Simulation summary

DFT-LDA run on AgBiO2 [Pmc21] (remark: doubtful: it relaxed to a cell whose proportions differ from the given one's by over 8%) finished: unit cell volume = 119.7 Å³, number of atoms in the cell = 8
M06-SX run on full-Heusler TiFe₂Ge finished: unit cell volume = 187.8 Å³, number of atoms in the cell = 16, volume per atom = 11.74 Å³
hybrid DFT (HSE06) run on Ag2 Al3 [No. 164] finished: cell volume (Z = 1) = 89.27 Å³
DFT (PBEsol) run on La4Co2Zn3 [P2/m] finished: conventional cell volume = 198.0 Å³, number of formula units Z = 1, volume per atom = 22.00 Å³
DFT (PBEsol) run on ZrTiSi4 [F222] finished: unit cell volume = 362.4 Å³, number of atoms in the cell = 24
r²SCAN+D4 run on Ag1 P3 Si2 [No. 8] finished: conventional cell volume (12 atoms) = 230.0 Å³
DFT-LDA run on MnPtPdNi5 [P4/mmm] finished: unit cell volume = 90.92 Å³, number of atoms in the cell = 8, volume per atom = 11.37 Å³
r²SCAN+D3(BJ) run on C₁₀H₅Cl₂NO₂ [No. 2] finished: cell volume V = 448.2 Å³, number of atoms in the cell = 40
DFT (PBEsol) run on Hf1 W1 [No. 123] finished: unit cell volume = 36.38 Å³, number of atoms in the cell = 2, volume per atom = 18.19 Å³
DFT (PBEsol) run on ordered Ta₀.₂₅Nb₀.₇₅Se₂ [No. 10] finished: cell volume = 255.5 Å³, number of atoms in the cell = 12, volume per atom = 21.29 Å³
r²SCAN+D3(BJ) run on Au1 Pt2 Zn1 [No. 119] finished: volume of the unit cell = 121.6 Å³, number of atoms in the cell = 8
HISS run on ordered Si₀.₂₅Ge₀.₇₅ [No. 160] finished: unit cell volume (hexagonal axes) = 521.4 Å³, number of atoms in the cell = 24
DFT (r2SCAN) run on Fe3 Ni7 [No. 12] finished: cell volume = 218.8 Å³, number of formula units Z = 2
DFT (r2SCAN) run on Mo1 N1 [No. 194] finished: cell volume = 79.89 Å³, number of formula units Z = 4
DFT (PBEsol) run on As1 Bi1 Ru1 [No. 14] finished: cell volume V = 249.4 Å³, number of atoms in the cell = 12
DFT-LDA run on Al1 Cu1 Hg2 Se4 [No. 121] finished: unit cell volume = 386.0 Å³, number of formula units Z = 2